DFT results

Within DFT-r2SCAN, Mg4In3Ge (space group P4/mmm) (remark: doubtful) is found to have a density of states within about 0.2 eV of the Fermi level of 0.361 states/eV per atom. Ni3CoPt4 (space group C2/m, monoclinic) was studied in DFT-PBEsol, where its density of states within about 0.2 eV of the Fermi level equals 1.277 states/eV per atom, its spin polarisation near the Fermi level equals -47.53 % and its largest spin moment on one atom equals 1.925 μB. Within DFT-PBEsol, Mo2Zn2C (space group P63/mmc) is found to have a density of states within about 0.2 eV of the Fermi level of 0.767 states/eV per atom. Ti2In (space group P63/mmc, hexagonal) was studied in DFT-PBEsol, where its density of states within about 0.2 eV of the Fermi level equals 1.341 states/eV per atom, its shear modulus (Hill average) equals 53.57 GPa, its Young's modulus (Hill average) equals 139.3 GPa, its elastic constant C11 equals 196.6 GPa, its elastic constant C12 equals 113.6 GPa and its elastic constant C13 equals 48.90 GPa. Within DFT-PBEsol, SrRuCoAs2 (space group I-4m2, tetragonal) is found to have a density of states within about 0.2 eV of the Fermi level of 0.433 states/eV per atom, a shear modulus (Hill average) of 44.55 GPa, a Young's modulus (Hill average) of 114.5 GPa, an elastic constant C11 of 184.8 GPa, an elastic constant C12 of 71.94 GPa and an elastic constant C13 of 61.00 GPa. HfZrW2Ge2 (space group I4mm) was studied in BLYP, where its density of states within about 0.2 eV of the Fermi level equals 0.490 states/eV per atom. Within DFT-PBEsol, LiYbSn (space group P-6m2) is found to have a density of states within about 0.2 eV of the Fermi level of 0.410 states/eV per atom. Within rSCAN, RuIr3 (space group Pmmm, orthorhombic) is found to have a density of states within about 0.2 eV of the Fermi level of 0.843 states/eV per atom and a mean Fermi velocity of 6.129 10⁵ m/s. Within DFT-r2SCAN, Ta4Si3P (space group R-3m) is found to have a density of states within about 0.2 eV of the Fermi level of 0.351 states/eV per atom. SrInGa (space group P3m1) was studied in DFT-PBEsol, where its density of states within about 0.2 eV of the Fermi level equals 0.540 states/eV per atom, its mean Fermi velocity equals 5.924 10⁵ m/s, its shear modulus (Hill average) equals 17.00 GPa, its Young's modulus (Hill average) equals 42.18 GPa, its elastic constant C11 equals 96.83 GPa and its elastic constant C12 equals 20.60 GPa. the (110) TaRu3Al2 surface (space group P4/mmm, tetragonal) (6.5 Å film) was studied in rVV10 (remark: doubtful), where its density of states within about 0.2 eV of the Fermi level equals 0.980 states/eV per atom. TaWMo2As4 (space group Amm2, orthorhombic) (on the lattice of TaWMo2P4) was studied in optPBE-vdW, where its density of states within about 0.2 eV of the Fermi level equals 0.372 states/eV per atom. TaS (space group P63/mmc) was studied in DFT-HSE06, where its density of states within about 0.2 eV of the Fermi level equals 0.468 states/eV per atom and its mean Fermi velocity equals 7.615 10⁵ m/s. SrCuIn (space group C2/m) was studied in vdW-DF-cx (remark: doubtful: it relaxed to a cell whose proportions differ from the given one's by over 8%), where its density of states within about 0.2 eV of the Fermi level equals 0.533 states/eV per atom. Within optB86b-vdW+SOC, the (010) CrCo2 surface (space group Cmcm, orthorhombic) (6.4 Å film) is found to have a density of states within about 0.2 eV of the Fermi level of 1.384 states/eV per atom, a largest spin moment on one atom of 0.921 μB and a largest orbital moment on one atom, in size of 0.056 μB. Within DFT-PBEsol, Sr2Cu3GaSn4 (space group P-4m2, tetragonal) (on the lattice of Sr2Ag3GaSn4) (remark: doubtful) is found to have a density of states within about 0.2 eV of the Fermi level of 0.417 states/eV per atom. IrAgCu2Al4 (space group P3m1, trigonal) was studied in mBEEF, where its density of states within about 0.2 eV of the Fermi level equals 0.229 states/eV per atom. Within DFT-r2SCAN, the (100) FePt3Ga surface (space group C2/c, monoclinic) (8.7 Å film) is found to have a density of states within about 0.2 eV of the Fermi level of 0.535 states/eV per atom, a spin polarisation near the Fermi level of -19.53 % and a largest spin moment on one atom of 3.538 μB. Within DFT-r2SCAN, ordered ScBiTe0.5Se0.5 (space group P4mm, tetragonal) (+1% biaxial strain in the (100) plane) is found to have a density of states within about 0.2 eV of the Fermi level of 0.131 states/eV per atom, an energy relative to the unstrained cell of 1.522 meV/atom and a mean in-plane stress, positive in tension of 0.962 GPa. Within HSE12s, the (100) MgZrRh surface (space group P4/nmm, tetragonal) (6.5 Å film) is found to have a density of states within about 0.2 eV of the Fermi level of 0.524 states/eV per atom. Within LDA (VWN), Sr2Ag (space group Pnnm, orthorhombic) (at 2 GPa) is found to have a density of states within about 0.2 eV of the Fermi level of 0.687 states/eV per atom. Sr2AuCu (space group Fm-3m, cubic) was studied in LDA (VWN), where its density of states within about 0.2 eV of the Fermi level equals 0.769 states/eV per atom and its mean Fermi velocity equals 5.629 10⁵ m/s. Within TM, BePb2SSe2 (space group P-3m1, trigonal) is found to have a density of states within about 0.2 eV of the Fermi level of 0.085 states/eV per atom. Within DFT-PBEsol, ordered NiNbSi1.5Ge0.5 (space group P4mm, tetragonal) is found to have a density of states within about 0.2 eV of the Fermi level of 0.632 states/eV per atom. Within DFT-HSE06, the (100) surface of Ti4Co (space group I4/m) (3.5 Å film) is found to have a density of states within about 0.2 eV of the Fermi level of 0.639 states/eV per atom. SrIrPdGa2 (space group P4/nmm) was studied in TM, where its density of states within about 0.2 eV of the Fermi level equals 0.508 states/eV per atom. Within WC, Ti2PdAg (space group P4/mmm, tetragonal) (remark: doubtful) is found to have a density of states within about 0.2 eV of the Fermi level of 1.210 states/eV per atom. Within WC, Pd4AuIn (space group C2/m) (at 9 GPa) is found to have a density of states within about 0.2 eV of the Fermi level of 0.466 states/eV per atom. Within DFT-PBEsol, HfNbCGe (space group P-3m1, trigonal) (+1.2% biaxial strain in the (11-20) plane) is found to have a density of states within about 0.2 eV of the Fermi level of 0.367 states/eV per atom, an energy relative to the unstrained cell of 3.980 meV/atom and a mean in-plane stress, positive in tension of 3.791 GPa. Within vdW-DF, Ag5Ge (space group Amm2, orthorhombic) is found to have a density of states within about 0.2 eV of the Fermi level of 0.307 states/eV per atom. Within DFT-r2SCAN, SrYPt2P2 (space group P-3m1, trigonal) is found to have a density of states within about 0.2 eV of the Fermi level of 0.189 states/eV per atom. NiPtGe (space group F-43m, cubic) was studied in MS1, where its density of states within about 0.2 eV of the Fermi level equals 0.554 states/eV per atom and its mean Fermi velocity equals 4.907 10⁵ m/s.